Crystal & Space group & Theory & Result \\
\hline
triclinic MgCdHg$_{3}$ZnTe$_{6}$ & P1, no. 1 & SevenNet-l3i5 (machine-learned potential) & unit-cell volume 423.1 Å³; number of formula units Z 1 \\
rhombohedral Cd$_{2}$SSe & R3m, no. 160 & DFT (LDA) & unit-cell volume (hexagonal axes) 308.3 Å³; number of formula units Z 3; volume per atom 25.69 Å³ \\
Ba2FeO3 & Immm & HISS & unit-cell volume (12 atoms) 208.3 Å³ \\
TaO & Fm-3m & DFT (r2SCAN) & unit-cell volume (8 atoms) 88.96 Å³ \\
monoclinic Rh$_{3}$Co$_{2}$Al$_{5}$ & P2/m, no. 10 & PET-OMat-S (machine-learned potential) & unit-cell volume 127.9 Å³; number of formula units Z 1 \\
monoclinic CsNaH$_{2}$O$_{2}$ & Pm, no. 6 & DFT (PBEsol) & unit-cell volume (6 atoms) 107.9 Å³; volume per atom 17.98 Å³ \\
orthorhombic Li$_{4}$Nd$_{3}$Ge$_{4}$ & Immm, no. 71 & DFT (r2SCAN) & unit-cell volume 445.9 Å³; number of atoms in the cell 22; volume per atom 20.27 Å³ \\
tetragonal NbNiRuZn & I-4m2, no. 119 & DFT (r2SCAN) & unit-cell volume (8 atoms) 110.3 Å³ \\
ordered NbS0.5Se0.5Te & P3m1, no. 156 & rev-vdW-DF2 & unit-cell volume (6 atoms) 142.9 Å³ \\
tetragonal Ca$_{2}$RuN$_{2}$ & I4/mmm, no. 139 & DFT (r2SCAN) & unit-cell volume (Z = 2) 160.2 Å³; volume per atom 16.02 Å³ \\
orthorhombic MnFeB$_{2}$ & Pmc2$_{1}$, no. 26 & DFT (PBEsol) & unit-cell volume (8 atoms) 63.97 Å³ \\
tetragonal Fr$_{2}$MnBr$_{5}$ & I4mm, no. 107 & r2SCAN+U+rVV10 & unit-cell volume 620.6 Å³; number of atoms in the cell 16 \\
BaCu10O6 & P42212 & r2SCAN+U & unit-cell volume 987.4 Å³; number of formula units Z 4 \\
monoclinic Hf$_{7}$Mn$_{2}$ & C2/m, no. 12 & DFT (r2SCAN) & unit-cell volume 346.8 Å³; number of formula units Z 2 \\
rhombohedral Ge$_{2}$Bi$_{4}$Se$_{3}$Te$_{5}$ & R3m, no. 160 & rev-vdW-DF2 & unit-cell volume (hexagonal axes) 1279 Å³; number of formula units Z 3 \\
SrCrO2 & Cmcm & DFT (r2SCAN) & unit-cell volume 233.1 Å³; number of atoms in the cell 16; volume per atom 14.57 Å³ \\
rhombohedral Mg$_{4}$PdPt$_{2}$Au & R-3m, no. 166 & DFT (r2SCAN) & unit-cell volume (hexagonal axes, Z = 3) 384.5 Å³ \\
hexagonal KAgSe & P6$_{3}$/mmc, no. 194 & DFT (PBEsol) & unit-cell volume (6 atoms) 159.8 Å³ \\
ReBr2Cl2 & Fdd2 & r2SCAN+rVV10 & unit-cell volume (Z = 8) 982.0 Å³ \\
L12 VNi$_{3}$ & - & r2SCAN+rVV10 & unit-cell volume (Z = 1) 43.57 Å³ \\
CaLaIrIn & Amm2 & DFT (PBEsol) & unit-cell volume 208.2 Å³; number of formula units Z 2; volume per atom 26.03 Å³ \\
orthorhombic VWIrCu & Pmmm, no. 47 & vdW-DF-cx & unit-cell volume 54.16 Å³; number of atoms in the cell 4; volume per atom 13.54 Å³ \\
Cs2PtCl2Br2 & Pmm2 & SevenNet-0 (machine-learned potential) & unit-cell volume 292.2 Å³; number of atoms in the cell 7 \\
tetragonal Sm$_{2}$Au$_{9}$In$_{3}$ & P-4m2, no. 115 & DFT (r2SCAN) & unit-cell volume 283.5 Å³; number of formula units Z 1; volume per atom 20.25 Å³ \\
orthorhombic Au$_{3}$SnSb$_{2}$ & Fmmm, no. 69 & DFT (r2SCAN) & unit-cell volume 557.4 Å³; number of atoms in the cell 24 \\
orthorhombic PbS & Amm2, no. 38 & PET-OMAD-S (machine-learned potential) & unit-cell volume 345.1 Å³; number of atoms in the cell 12 \\
tetragonal CeSeBr & P4/nmm, no. 129 & DFT (r2SCAN) & unit-cell volume 161.7 Å³; number of formula units Z 2 \\
SrCu4Ag & Cmmm & DFT (r2SCAN) & unit-cell volume 201.5 Å³; number of atoms in the cell 12; volume per atom 16.79 Å³ \\
hexagonal Mg$_{5}$Si & P-62m, no. 189 & revTPSS & unit-cell volume 124.2 Å³; number of formula units Z 1 \\
monoclinic CaHfH$_{6}$ & C2/m, no. 12 & RPBE & unit-cell volume (16 atoms) 132.2 Å³ \\
rhombohedral TlBiPo$_{2}$ & R-3m, no. 166 & r2SCAN+rVV10 & unit-cell volume (hexagonal axes, Z = 3) 439.1 Å³ \\
cubic MgPtAs & F-43m, no. 216 & PET-OMat-S (machine-learned potential) & unit-cell volume 230.1 Å³; number of formula units Z 4 \\